{"formula": "Br₄Cs₂Zn", "sg": "Pnma, orthorhombic", "xc": "r2SCAN+rVV10", "Cs RMS displacement per axis at 298 K [angstrom]": 0.200, "Zn RMS displacement per axis at 298 K [angstrom]": 0.157, "Br RMS displacement per axis at 298 K [angstrom]": 0.204}
{"formula": "Al₂Co₃W₃", "sg": "R32, rhombohedral", "xc": "MACE-MPA-0 (machine-learned potential)", "bulk modulus B [GPa]": 233}
{"formula": "C5H12N8O8", "sg": "I-4", "xc": "r2SCAN+rVV10", "energy above the convex hull [meV/atom]": 570, "atomisation energy per atom [eV/atom]": 4.06, "ρ_calc [g cm⁻³]": 1.89}
{"formula": "Zn5Te4S", "sg": "Imm2", "case": "F on S's site", "xc": "r2SCAN+rVV10 with HSE06 band edges", "0–0 transition energy for electron capture starting from charge state 0 [eV]": 1.34, "structural relaxation energy after a defect of charge 0 captures an electron [eV]": 0.95, "average phonon energy ⟨ħω⟩ for electron trapping at a defect of charge 0 [meV]": 15, "Huang–Rhys factor S (lower bound, electron capture, q = 0)": 65.2, "classical barrier for electron capture by multiphonon emission at a center of charge 0 [eV]": 0.04}
{"formula": "C21H14BrClN2", "sg": "P-1", "xc": "HSE06", "computed smallest direct gap [eV]": 4.09, "computed energy gap including spin-orbit interaction [eV]": 4.02}
{"formula": "Ca2SeBr2", "sg": "P-3m1", "xc": "HSE06", "computed E_g (monolayer) [eV]": 4.34}
{"formula": "tetragonal Ta₂Si (101)/cubic LaTe (100) interface, fit 2", "xc": "r2SCAN+rVV10", "work of separation (WoS) [J/m^2]": 1.70, "shortest interfacial contact distance [angstrom]": 2.82, "work function of Ta₂Si minus that of LaTe [eV]": 1.21}
{"formula": "rock-salt ZnO", "sg": "Fm-3m", "case": "+3.6% shear strain between [110] and [001]", "xc": "PBEsol on HSE06 bands with spin–orbit coupling", "300 K electron mobility averaged over x, y and z [cm²/(V s)]": 410.2, "observed": "ZnO (P63mc): electron mobility 190 cm²/(V s) (9e+16 carriers per cm³, 298 K, Hall mobility, n-type, before plasma treatment, van der Pauw)"}